## GaNi2Sc (space group Fm-3m)
GGA-PBEsol results
bulk modulus B: 148 GPa

## Ni5Al3 (space group Im-3m)
r²SCAN results
bulk modulus B: 190 GPa

## Mg2ScO2(BO3) (space group P2/m)
r²SCAN results
bulk modulus B: 159 GPa

## bct tin (space group I4/mmm)
GGA-PBEsol results
bulk modulus B: 54 GPa
experiment: bulk modulus = 56.65 GPa (body-centered tetragonal, high-pressure phase, extrapolated to zero pressure, diamond anvil XRD)

## Ga2AuNi (space group P-3m1)
r²SCAN results
bulk modulus B: 119 GPa

## Fe3CoPtNi (space group Amm2)
MACE-MPA-0 (machine-learned potential) results
bulk modulus B: 178 GPa

## ScNaSe2 (space group R-3m)
PET-OMAD-S (machine-learned potential) results
bulk modulus B: 45 GPa

## K4IF3 (space group Pm-3m)
GGA-PBE results
bulk modulus B: 17 GPa